Q: What does PBEsol give for thorite (ThSiO4) (temperature: 600)?
A: The lattice thermal conductivity along the most conductive direction at 600 K from the Boltzmann transport equation with PBEsol is 8.00 W/mK, the average lattice thermal conductivity of the isotopically pure crystal at 600 K (BTE, PBEsol) is 7.07 W/mK, the proportion of heat-carrying phonon scattering caused by 4-phonon interactions at 600 K (Peierls-Boltzmann equation, DFT-PBEsol) is 9 % and the PBEsol BTE phonon MFP at 50% thermal conductivity accumulation at 600 K is 39.7 nm.